Simulation summary

| crystal | symmetry | theory | result |
|---|---|---|---|
| GaPO4 | C2221 | DFT-r2SCAN | gallium electric field gradient (Vzz) -1.60 ×10²¹ V/m²; EFG asymmetry parameter η at the Ga site 0.45; size of the Ga NMR quadrupolar coupling CQ 6.63 MHz; highest zero-field quadrupole resonance frequency of the Ga nuclei 3.42 MHz; phosphorus electric field gradient (Vzz) 0.53 ×10²¹ V/m²; EFG asymmetry parameter η at the P site 0.89 |
| C10H18FNO3 | P21 | r2SCAN+rVV10 | nitrogen electric field gradient (Vzz) -9.95 ×10²¹ V/m²; EFG asymmetry parameter η at the N site 0.08; size of the N NMR quadrupolar coupling CQ 4.92 MHz; highest zero-field quadrupole resonance frequency of the N nuclei 3.79 MHz; fluorine electric field gradient (Vzz) 27.4 ×10²¹ V/m²; EFG asymmetry parameter η at the F site 0.01 |